DFT results

formula, symmetry, system, functional, remark, result
tetragonal ordered CdTe0.25Se0.25S0.5, I-42m, tellurium-site fluorine (F_Te), r²SCAN+rVV10 with HSE06 band edges, -, transition level ε(+/-) measured from the VBM 1.45 eV; transition level ε(+/-) measured down from the CBM 0.15 eV
tetragonal GaPt2Zr2Sb, I-42d, antimony-site oxygen (O_Sb), HSE06, -, transition level ε(-/2-) measured from the VBM 1.01 eV; transition level ε(-/2-) measured down from the CBM 0.39 eV; transition level ε(2-/3-) measured from the VBM 1.15 eV; transition level ε(2-/3-) measured down from the CBM 0.25 eV
monoclinic Bi6HfO16P2, C2, "oxygen-site fluorine (F_O), site multiplicity 2, Wyckoff letter b, coordinates 0, 0.76, 0.5", HSE06, further charges may be stable, transition level ε(+/-) measured from the VBM 3.87 eV; transition level ε(+/-) measured down from the CBM 0.25 eV
orthorhombic As2O5, P2_12_12_1, arsenic self-interstitial (As_i), HSE06, further charges may be stable, transition level ε(3+/2+) measured from the VBM 2.36 eV; transition level ε(3+/2+) measured down from the CBM 1.41 eV; transition level ε(2+/+) measured from the VBM 2.68 eV; transition level ε(2+/+) measured down from the CBM 1.09 eV; transition level ε(+/0) measured from the VBM 3.70 eV; transition level ε(+/0) measured down from the CBM 0.07 eV
tetragonal ordered ZnTe0.5Se0.5, P-4m2, selenium-site nitrogen (N_Se), HSE06, -, transition level ε(0/-) measured from the VBM 0.07 eV; transition level ε(0/-) measured down from the CBM 1.91 eV
rhombohedral SnZnF6, R-3, antisite tin on the zinc sublattice (Sn_Zn), r²SCAN with HSE06 band edges, further charges may be stable, transition level ε(2+/0) measured from the VBM 4.17 eV; transition level ε(2+/0) measured down from the CBM 2.19 eV
rhombohedral SrZr4As6O24, R-3, "zirconium-site niobium (Nb_Zr), 6c (0, 0, 0.36)", HSE06, -, transition level ε(+/-) measured from the VBM 4.05 eV; transition level ε(+/-) measured down from the CBM 2.35 eV; transition level ε(-/3-) measured from the VBM 4.91 eV; transition level ε(-/3-) measured down from the CBM 1.50 eV
CaSnO3, R-3, Li on Ca's site, r²SCAN with HSE06 band edges, -, transition level ε(0/-) measured from the VBM 1.28 eV; transition level ε(0/-) measured down from the CBM 3.51 eV
Ba4Hf3O10, I4/mmm, "K on Ba's site, site 4e at 0 0 0.3", HSE06, -, transition level ε(+/-) measured from the VBM 0.54 eV; transition level ε(+/-) measured down from the CBM 4.64 eV
tetragonal ordered Mg0.5Hg0.25Zn0.25Se, I-42m, selenium-site nitrogen (N_Se), HSE06, -, transition level ε(+/-) measured from the VBM 0.67 eV; transition level ε(+/-) measured down from the CBM 1.46 eV
monoclinic Ba3Sb2S7, C2/c, "sulfur vacancy (V_S), Wyckoff position 8f (0.05, 0.25, 0.18)", r²SCAN+rVV10 with HSE06 band edges, further charges may be stable, transition level ε(0/2-) measured from the VBM 1.41 eV; transition level ε(0/2-) measured down from the CBM 1.38 eV
tetragonal Cu2CaO4, I4_1/a, antisite copper on the calcium sublattice (Cu_Ca), r²SCAN with HSE06 band edges, -, transition level ε(0/-) measured from the VBM 1.98 eV; transition level ε(0/-) measured down from the CBM 0.29 eV
beta-Si3N4, -, silicon-site zinc (Zn_Si), DD-RSH-CAM, further charges may be stable, transition level ε(0/-) measured from the VBM 1.48 eV; transition level ε(0/-) measured down from the CBM 5.43 eV; transition level ε(-/2-) measured from the VBM 2.35 eV; transition level ε(-/2-) measured down from the CBM 4.57 eV
Ga2O3 glass, -, "gallium-site platinum (Pt_Ga), average over sites", HSE06, this method failed its lab check; a learned potential made the glass; often metastable, transition level ε(-/2-) measured from the VBM 4.34 eV; transition level ε(-/2-) measured down from the CBM -0.59 eV; transition level ε(2-/3-) measured from the VBM 3.82 eV; transition level ε(2-/3-) measured down from the CBM -0.07 eV; transition level ε(-/3-) measured from the VBM 4.08 eV; transition level ε(-/3-) measured down from the CBM -0.33 eV
Hf3ZrO8, P-1, "Al on Hf's site, site 2i at 0.22 0.21 0.98", r²SCAN with HSE06 band edges, -, transition level ε(0/-) measured from the VBM 1.11 eV; transition level ε(0/-) measured down from the CBM 4.40 eV
β-Mo2NdRbO8, -, rubidium vacancy (V_Rb), r²SCAN with HSE06 band edges, further charges may be stable; 4f levels left out, transition level ε(0/-) measured from the VBM 1.28 eV; transition level ε(0/-) measured down from the CBM 3.85 eV
alpha-quartz SiO2, -, silicon-site tin adjacent to silicon-site germanium (Sn_Si–Ge_Si), r2SCAN, -, transition level ε(0/-) measured from the VBM 5.07 eV
orthorhombic YLaTe3, Cmcm, lanthanum self-interstitial (La_i), HSE06, further charges may be stable, transition level ε(3+/2+) measured from the VBM 0.37 eV; transition level ε(3+/2+) measured down from the CBM 0.20 eV; transition level ε(2+/+) measured from the VBM 0.48 eV; transition level ε(2+/+) measured down from the CBM 0.09 eV; transition level ε(+/0) measured from the VBM 0.55 eV; transition level ε(+/0) measured down from the CBM 0.02 eV
orthorhombic Ga2CaS4, Fddd, "antisite gallium on the sulfur sublattice (Ga_S), Wyck. 32h, x/a = 0.0, y/b = 0.34, z/c = 0.5", r²SCAN with HSE06 band edges, further charges may be stable, transition level ε(-/2-) measured from the VBM 2.90 eV; transition level ε(-/2-) measured down from the CBM 1.05 eV; transition level ε(2-/3-) measured from the VBM 3.80 eV; transition level ε(2-/3-) measured down from the CBM 0.15 eV
trigonal ordered Cd0.5Zn0.5Se, P3m1, cadmium-site indium (In_Cd), DD-RSH-CAM, -, transition level ε(+/0) measured from the VBM 2.29 eV; transition level ε(+/0) measured down from the CBM 0.02 eV
monoclinic HfO2, P2_1/c, hafnium-site tin adjacent to hafnium-site calcium (Sn_Hf–Ca_Hf), r2SCAN, the host may rearrange around Ca_Hf–Sn_Hf(0), transition level ε(0/2-) measured from the VBM 0.50 eV
cubic MgLi2Si, P-43m, lithium self-interstitial (Li_i), DD-RSH-CAM, -, transition level ε(+/0) measured from the VBM 0.43 eV; transition level ε(+/0) measured down from the CBM 0.02 eV
Si2N2O, Cmc21, B on Si's site next to interstitial H, r2SCAN, B_Si–H_i(-2) is lower with its parts further apart, transition level ε(0/2-) measured from the VBM 4.21 eV
ZrO2 glass, -, "carbon interstitial (C_i), average over sites", HSE06, this method failed its lab check; a learned potential made the glass, transition level ε(4+/2+) measured from the VBM 2.94 eV; transition level ε(4+/2+) measured down from the CBM 2.26 eV; transition level ε(2+/0) measured from the VBM 3.67 eV; transition level ε(2+/0) measured down from the CBM 1.54 eV; transition level ε(0/2-) measured from the VBM 3.68 eV; transition level ε(0/2-) measured down from the CBM 1.52 eV
HfSiO4 glass, -, "sodium interstitial (Na_i), average over sites", HSE06, this method failed its lab check; a learned potential made the glass; the carrier often lies away from the defect, transition level ε(+/0) measured from the VBM 5.09 eV; transition level ε(+/0) measured down from the CBM 0.84 eV
HfI4, C2/c, Hf vacancy, r²SCAN+rVV10 with HSE06 band edges, -, transition level ε(-/2-) measured from the VBM 1.68 eV; transition level ε(-/2-) measured down from the CBM 1.18 eV
monoclinic DyNa3Cl6, P2_1/c, "sodium-site magnesium (Mg_Na), site 2a: 0 0 0", r²SCAN+rVV10 with HSE06 band edges, further charges may be stable; 4f levels left out, transition level ε(+/0) measured from the VBM 5.36 eV; transition level ε(+/0) measured down from the CBM 1.41 eV
cubic Y2O3, Ia-3, yttrium-site germanium adjacent to oxygen-site fluorine (Ge_Y–F_O), PBE0, -, transition level ε(2+/0) measured from the VBM 3.67 eV; transition level ε(0/-) measured from the VBM 5.10 eV; transition level ε(-/2-) measured from the VBM 5.40 eV
Na8GeAs4, Fd-3m, "Ge on Na's site, site 48f at 0.4 0.12 0.12", r²SCAN with HSE06 band edges, -, transition level ε(+/0) measured from the VBM 0.69 eV; transition level ε(+/0) measured down from the CBM 0.02 eV
tetragonal AlCu2BSe4, I-4, boron vacancy (V_B), HSE06, -, transition level ε(-/2-) measured from the VBM 0.99 eV; transition level ε(-/2-) measured down from the CBM 1.65 eV; transition level ε(2-/3-) measured from the VBM 1.42 eV; transition level ε(2-/3-) measured down from the CBM 1.21 eV
orthorhombic ScCuSb2S5, Cmc2_1, scandium-site magnesium (Mg_Sc), HSE06, further charges may be stable, transition level ε(0/-) measured from the VBM 0.03 eV; transition level ε(0/-) measured down from the CBM 1.55 eV
orthorhombic ordered ZnSn0.5Si0.5N2, Pmn2_1, zinc-site praseodymium (Pr_Zn), r²SCAN with HSE06 band edges, 4f levels left out, transition level ε(+/0) measured from the VBM 2.52 eV; transition level ε(+/0) measured down from the CBM 0.03 eV